Simulation summary

Within r²SCAN+rVV10 with dielectric-dependent hybrid r²SCAN band edges, CdS(110) (F-43m) with a CuAlTe2(110) (I-42d) overlayer (remark: this method missed its lab check) is found to have an electron barrier from CdS into CuAlTe2 of 1.43 eV.
Within r2SCAN meta-GGA, orthorhombic CdHP in Ama2 is found to have an electron band mass of 0.20 m_e.
Rh(111) on Si3N4(10−10) (α-silicon nitride structure) was studied in r²SCAN+rVV10, where its interface spacing equals 1.90 Å.
Within r²SCAN+U, alpha′-NaO5V2 is found to have a principal EFG component Vzz at the Na site of -0.65 ×10²¹ V/m², a (Vxx − Vyy)/Vzz at the Na site of 0.64, a Na quadrupolar coupling constant CQ (absolute value) of 1.64 MHz, a highest zero-field quadrupole resonance frequency of the Na nuclei of 0.874 MHz, a principal EFG component Vzz at the V site of 5.25 ×10²¹ V/m² and a (Vxx − Vyy)/Vzz at the V site of 0.54.
Within r2SCAN meta-GGA, rhombohedral Co6Ga12Sr in R-3m is found to have a volume per atom of 15.2 Å^3/atom.
Within r2SCAN meta-GGA, monoclinic Al3As2GaN2 in Cm (-0.5% (010) biaxial strain) is found to have an elastic strain energy of 0.529 meV per atom and an average in-plane stress (tensile positive) of -1.047 GPa.
Within r2SCAN meta-GGA, orthorhombic Ag4Au4Ba3 in Immm is found to have an unscreened Drude plasma energy of 3.54 eV, a lowest unscreened intraband plasma energy over electric-field directions of 2.73 eV, a ħω of the lowest plasmon of 7.25 eV, a quasi-static Q_LSPR (−ε1/ε2) at 633 nm of 0.63, a solar absorptance of an opaque sample of 43 % and a visible light transmittance of a 10 nm film of 45 %.
Within HSE06+SOC, free carriers (electrons) in monoclinic Ba2NSbZn in P21/m is found to have a Seebeck coefficient at 600 K and a carrier concentration of 1e+18 cm⁻³ of -654 uV/K, a Seebeck coefficient at 600 K and a carrier concentration of 1e+19 cm⁻³ of -456 uV/K, a Seebeck coefficient at 600 K and a carrier concentration of 1e+20 cm⁻³ of -260 uV/K and a Seebeck coefficient at 600 K and a carrier concentration of 1e+21 cm⁻³ of -90 uV/K.
cubic perovskite potassium trifluoromanganate was studied in HSEsol, where its formation energy per atom equals -2.96 eV per atom.
Within r2SCAN meta-GGA, the (021) facet of monoclinic O6SrW2 in C2/m is found to have a γ_surf of 0.96 J m-2.
Within r²SCAN+rVV10, monoclinic C15H12Cl4N4S4 in C2/c is found to have a sulfur 3p occupation number per atom of 3.3, a centre of gravity of the occupied S 3p states with respect to the top of the valence band of -4.53 eV, a chlorine 3p occupation number per atom of 5.4 and a centre of gravity of the occupied Cl 3p states with respect to the top of the valence band of -1.71 eV.
Within HSE06 hybrid DFT, N(O) in orthorhombic C2A in Ima2 (on the 8c site with fractional coordinates (0.14, 0.06, 0.48)) is found to have a zero-phonon energy for electron capture at a centre of charge 0 of 3.38 eV, a reorganisation energy λ for electron capture by a centre of charge 0 of 1.26 eV, an average phonon energy ⟨ħω⟩ for electron trapping at a defect of charge 0 of 69 meV, a lower bound on the electron–phonon coupling strength (Huang–Rhys S) for electron capture at defect charge 0 of 18.2, a classical barrier for electron capture by multiphonon emission at a center of charge 0 of 0.90 eV and a peak emission energy Eem for electron capture at charge 0 (if radiative) of 2.12 eV.
monoclinic Cs2SnTe4Th in P2/m was studied in r²SCAN+rVV10, where its average partial charge on cesium by Bader partitioning equals 0.75 e, its average partial charge on thorium by Bader partitioning equals 2.05 e, its average partial charge on tin by Bader partitioning equals 0.78 e and its average partial charge on tellurium by Bader partitioning equals -1.08 e.
Within r2SCAN meta-GGA, tetragonal Ag3HfZr in P4/nmm is found to have a principal EFG component Vzz at the Hf site of 13.6 ×10²¹ V/m², a (Vxx − Vyy)/Vzz at the Hf site of 0.00, a Hf quadrupolar coupling constant CQ (absolute value) of 1106 MHz, a highest zero-field quadrupole resonance frequency of the Hf nuclei of 237 MHz, a principal EFG component Vzz at the Zr site of 4.90 ×10²¹ V/m² and a (Vxx − Vyy)/Vzz at the Zr site of 0.00.
Within r²SCAN+rVV10, tetragonal C14H24FeKN8 in I4/m is found to have an average partial charge on potassium by Bader partitioning of 0.91 e, an average partial charge on iron by Bader partitioning of 1.22 e, an average partial charge on carbon by Bader partitioning of 0.48 e, an average partial charge on nitrogen by Bader partitioning of -1.35 e and an average partial charge on hydrogen by Bader partitioning of 0.08 e.
Within r²SCAN with HSE06 band edges, O(i) in K2NiF4-type calcium orthosilicate (in the growth regime where the defect forms most readily) is found to have a defect formation energy at mid-gap of 2.90 eV.
rhombohedral OZr3 in R-3c was studied in DFT-LDA, where its average DOS within approximately ±0.2 eV of the Fermi level equals 0.449 states/eV per atom.
Ga3AlO6 in R-3 was studied in r2SCAN meta-GGA, where its formation energy per atom equals -2.36 eV per atom.
Within DFT (PBEsol), a slab model of the (111) surface of titanium trialuminide (t ≈ 11 Å, outermost Al atoms replaced with Ir) is found to have a theoretical band gap of 0.00 eV.
Within dielectric-dependent PBE0, P2O5 on GaN (remark: a learned potential made the glass) is found to have a theoretical insulator band gap of 8.91 eV.
Within r²SCAN shifted to the HSE06 gap, PbPaF7 in P21/m is found to have a refractive index at 589 nm for light polarized along b of 1.72, a principal refractive index at 589 nm (15° from a) of 1.72 and a refractive index n for 589 nm light polarised at 18° to the c axis of 1.73.
Within HSE06 hybrid DFT, Ra3SrTe4 in Cmmm is found to have a theoretical band gap of 2.48 eV.
Within r²SCAN+U+rVV10, monoclinic cobalt tetrachloroaluminate in C2/c is found to have a cV(298 K) of 0.617 J/(g K).
Within r²SCAN+rVV10, triclinic C8H12CuN6O4 in P-1 is found to have a net magnetic moment μ of 0.03 μ_B/atom.